Ir₂Zr₂Ge (C2/c, No. 15) | DFT (r2SCAN) | interband ε2 (0.5 eV) 78 | interband ε2 (0.75 eV) 56 | interband ε2 (1 eV) 42 | interband ε2 (1.25 eV) 30 | interband ε2 (1.5 eV) 24 | interband ε2 (2 eV) 22
HfMgN₂ (I4₁/amd, No. 141), at 300 K | DFT (r2SCAN) | frequency below which heat is carried (50%) 56 cm-1 | frequency below which heat is carried (90%) 274 cm-1